First-principles data

crystal & symmetry & functional & average QTAIM charge of Hf [e] & average QTAIM charge of Ti [e] & average QTAIM charge of Zn [e] \\
\hline
ordered Hf$_{0.5}$Ti$_{0.5}$Zn$_3$ & P-6m2, hexagonal & r2SCAN & 1.36 & 1.27 & -0.44 \\